{"compound": "Na₂Zn₂O₃ (sodium zinc oxide)", "space_group": "No. 14", "system": "electrons as charge carriers", "method": "r2SCAN with spin–orbit coupling", "thermoelectric power at 300 K and a carrier density of 1e+18 cm⁻³ [uV/K]": -330, "thermoelectric power at 300 K and a carrier density of 1e+19 cm⁻³ [uV/K]": -150, "thermoelectric power at 300 K and a carrier density of 1e+20 cm⁻³ [uV/K]": -42}